DFT results

Formula; Symmetry; Case; Functional; Result
Nb8Ge; #69; (110) facet, thickness t = 8.3 Å; r²SCAN; computed VBM–CBM gap 0.00 eV
Nb2Ir2In; #127; Ge_In defect, substitution level 1/6; optB88-vdW; DOS near E_F (about ±0.4 eV) 0.527 states/eV per atom